Calculated properties

## Cd2Co (Fddd)
PET-OMat-S (machine-learned potential) results
conventional cell volume (48 atoms): 875.5 Å³

## Zn2Ca (Imma)
optB86b-vdW results
conventional cell volume (12 atoms): 245.9 Å³
volume per atom: 20.49 Å³

## AgAlGeS4 (P1)
DFT (PBEsol) results
remark: doubtful: it relaxed to a cell whose proportions differ from the given one's by over 8%
conventional cell volume: 457.3 Å³
number of atoms in the cell: 21
volume per atom: 21.77 Å³

## GaAl3Ba2O8 (P1)
DFT (PBEsol) results
conventional cell volume (14 atoms): 210.1 Å³